Calculated properties

r2SCAN+rVV10 shifted to the HSE06 gap run on GeSb (#12) finished: computed offset of the absorption onset above the band gap = 0.23 eV, direct-transition absorption onset at α = 10 × 10⁴ cm⁻¹ = 1.35 eV, direct contribution to the absorption coefficient at 589 nm = 47 per μm, theoretical maximum power conversion efficiency of a 0.5 μm thick solar cell from direct absorption = 9.2 %
r2SCAN shifted to the HSE06 gap run on ScGa2AlS6 (C2/c) finished: computed offset of the absorption onset above the band gap = 0.35 eV, direct-transition absorption onset at α = 10 × 10⁴ cm⁻¹ = 3.63 eV, direct contribution to the absorption coefficient at 589 nm = 0.00 per μm, theoretical maximum power conversion efficiency of a 0.5 μm thick solar cell from direct absorption = 8.3 %